Calculated properties

yttrium telluride Y2Te (space group C2/m); r2SCAN+rVV10; bulk modulus K: 58 GPa
MgGeP2(101)/AgGaSe2(101), coincidence cell 3; r2SCAN+rVV10; distance between the closest film and substrate atoms: 2.28 angstrom